| Compound | Symmetry | Method | Result | measured |
|---|---|---|---|---|
| La2C2I | C2/c | r2SCAN | density 5.90 g/cm³; energy above competing phases 36 meV/atom; cohesive energy 5.74 eV/atom; states at Fermi level 0.42 per eV per atom | - |
| MgFe2CrO6 | Ima2 | r2SCAN | density 4.43 g/cm³; energy above competing phases 83 meV/atom; cohesive energy 5.20 eV/atom | - |
| NaCN2H (sodium hydrogen cyanamide) | Pbcm | r2SCAN | density 1.84 g/cm³; energy above competing phases 41 meV/atom; cohesive energy 4.47 eV/atom | - |
| Ta2Be2C3 | R-3m | r2SCAN | density 10.57 g/cm³; energy above competing phases 24 meV/atom; cohesive energy 7.11 eV/atom; states at Fermi level 0.16 per eV per atom | - |
| Li4Mo3O8 | R3m | r2SCAN | density 5.26 g/cm³; energy above competing phases -19 meV/atom; cohesive energy 5.28 eV/atom | - |
| V5Si3B | P6_3/mcm | r2SCAN | density 5.43 g/cm³; energy above competing phases 1 meV/atom; cohesive energy 5.52 eV/atom; states at Fermi level 0.56 per eV per atom | - |
| ScTeI | Pmmn | r2SCAN+D3 | density 4.92 g/cm³; energy above competing phases 7 meV/atom | - |
| MgIn2Te4 (magnesium indium telluride) | I-42m | r2SCAN+rVV10 | density 5.17 g/cm³; energy above competing phases -7 meV/atom; cohesive energy 3.05 eV/atom | density = 5.39 g/cm³ (β-Cu2HgI4 type) |
| L12 Fe3Ga | Pm-3m | PBE | density 8.07 g/cm³; energy above competing phases -49 meV/atom; cohesive energy 4.47 eV/atom; states at Fermi level 0.42 per eV per atom | - |
| TlRu(PO4)2 | R-3 | r2SCAN | density 4.82 g/cm³; cohesive energy 4.96 eV/atom | - |
| SrMgPF | P4/nmm | r2SCAN+rVV10 | density 3.44 g/cm³; cohesive energy 4.36 eV/atom | - |
| Al4As2O9 | P-3c1 | r2SCAN | density 3.83 g/cm³; energy above competing phases 26 meV/atom; cohesive energy 5.66 eV/atom | - |